First-principles data

Calculations on Rb2HgPb in No. 63 with DFT-r2SCAN yield a unit cell volume (16 atoms) of 688.0 Å³.
Calculations on Ba2AgO4 in No. 139 with r2SCAN+D4 yield a unit cell volume of 223.9 Å³ and a number of formula units Z of 2.
Calculations on NbTaTi6Si8 in No. 25 with SevenNet-l3i5 (machine-learned potential) yield a unit cell volume of 241.8 Å³ and a number of formula units Z of 1.
With TM, we obtain for SrMg4Ge3 in No. 123 (remark: doubtful: the cell isn't fully relaxed) a unit cell volume of 176.7 Å³, a number of formula units Z of 1 and a volume per atom of 22.08 Å³.
With DFT-r2SCAN, we obtain for CoAu3Sb8 in No. 148 a unit cell volume (hexagonal axes, Z = 3) of 856.4 Å³ and a volume per atom of 23.79 Å³.
Calculations on nitratine (NaNO3) in No. 167 with PET-OMAD-S (machine-learned potential) yield a unit cell volume (hexagonal axes, Z = 6) of 374.6 Å³.
With SevenNet-l3i5 (machine-learned potential), we obtain for Sr3CuFe2O6 in No. 123 a unit cell volume (Z = 1) of 168.6 Å³.
With HSEsol, we obtain for stannite-type Cu2ZnSiTe4 a unit cell volume of 415.5 Å³, a number of atoms in the cell of 16 and a volume per atom of 25.97 Å³.
With rSCAN, we obtain for Fe2Rh in Fd-3m a unit cell volume (24 atoms) of 304.5 Å³ and a volume per atom of 12.69 Å³.
With DFT (LDA), we obtain for Nb2C in No. 164 a unit cell volume (Z = 1) of 40.85 Å³.
Calculations on Sr4Nb2TiPbO12 in No. 123 with MACE-MPA-0 (machine-learned potential) yield a unit cell volume (Z = 1) of 290.6 Å³.
Calculations on HfMnIrAl in No. 119 with DFT-r2SCAN yield a unit cell volume (8 atoms) of 126.2 Å³.
With DFT (LDA), we obtain for GeBi4Te7 in No. 164 a unit cell volume (12 atoms) of 378.4 Å³.
Calculations on HgPbO3 in No. 161 with DFT-PBEsol yield a unit cell volume (hexagonal axes, Z = 6) of 422.2 Å³ and a volume per atom of 14.07 Å³.
With DFT (LDA), we obtain for In4As3Sb in No. 121 a unit cell volume (16 atoms) of 460.4 Å³.
With DFT-r2SCAN, we obtain for K2CaMgF6 in No. 123 a unit cell volume (10 atoms) of 148.3 Å³.